Simulation summary

| formula | space group | functional | result |
|---|---|---|---|
| Y2ScC | #15 | PET-OMAD-S (machine-learned potential) | unit cell volume 360.8 Å³; number of formula units Z 4; volume per atom 22.55 Å³ |
| Cd2ZnSe3 | #44 | Stillinger-Weber (force field) | unit cell volume (12 atoms) 311.3 Å³ |
| LiNbO3-type LiTaO3 | - | MS2 | cell volume V (hexagonal axes) 313.2 Å³; number of atoms in the cell 30 |
| BAl3Sb4 | #38 | PET-MAD-S 1.6 (machine-learned potential) | cell volume 424.1 Å³; number of formula units Z 2 |
| CaTiF5 | C2/c | PBEsol | unit cell volume 413.4 Å³; number of formula units Z 4 |
| InGa3B2P6 | #115 | PET-OMAD-S (machine-learned potential) | unit cell volume 211.5 Å³; number of formula units Z 1 |
| ordered Ge0.75Sn0.25 | #166 | PET-OMat-S (machine-learned potential) | unit cell volume (hexagonal axes) 648.7 Å³; number of atoms in the cell 24 |
| Sc5Co2 | #15 | r²SCAN | unit-cell volume (Z = 4) 549.9 Å³ |